| formula | space group | method | result |
|---|---|---|---|
| orthorhombic strontium thiogallate | #70 | r2SCAN+rVV10 | cell volume V (224 atoms) 5206 Å³ |
| trigonal Br1 Co1 O6 Sr1 | #149 | DFT (PBEsol) | volume of the unit cell 111.8 Å³; number of formula units Z 1; volume per atom 12.42 Å³ |
| trigonal I6 Na2 Te1 | #162 | rVV10 | conventional cell volume (Z = 1) 350.6 Å³ |
| C2H11P2O2N | P1 | r2SCAN+D4 | cell volume 182.3 Å³; number of atoms in the cell 18 |
| monoclinic K1 Mn1 Se4 Th1 | #11 | r2SCAN+rVV10 | unit cell volume (14 atoms) 383.3 Å³ |
| monoclinic Ba1 Mg11 Zn1 | #12 | DFT (r2SCAN) | cell volume 634.7 Å³; number of atoms in the cell 26 |
| tetragonal K2 Na13 | #136 | DFT (r2SCAN) | volume of the conventional unit cell 1267 Å³; number of atoms in the cell 30 |
| LaNaOTe | P4/nmm | hybrid DFT (HSE06) | cell volume V (8 atoms) 190.7 Å³; volume per atom 23.84 Å³ |
| SrCu2Sb2 | P4/nmm | DFT (PBEsol) | volume of the unit cell 218.2 Å³; number of atoms in the cell 10; volume per atom 21.82 Å³ |
| chalcopyrite cadmium germanium phosphide | #122 | DFT (r2SCAN) | unit-cell volume 359.4 Å³; number of atoms in the cell 16 |
| vulcanite (copper(II) telluride) | - | PBE+D3(BJ) | unit-cell volume (Z = 2) 84.77 Å³ |
| IrNi2Au | Pmmm | MACE-MPA-0 (machine-learned potential) | volume of the conventional unit cell 54.46 Å³; number of atoms in the cell 4 |
| CaZn2Al2 | I4/mmm | SG4 | cell volume (10 atoms) 187.6 Å³; volume per atom 18.76 Å³ |
| monoclinic Ag1 Bi1 Cu2 Mg1 Pd1 | #8 | DFT (r2SCAN) | volume of the conventional unit cell 204.4 Å³; number of atoms in the cell 12 |
| Pd3Se8 | R-3 | DFT (r2SCAN) | unit-cell volume (hexagonal axes, 33 atoms) 710.5 Å³ |
| face-centered cubic ruthenium metal | - | DFT (PBEsol) | conventional cell volume 53.49 Å³; number of atoms in the cell 4; volume per atom 13.37 Å³ |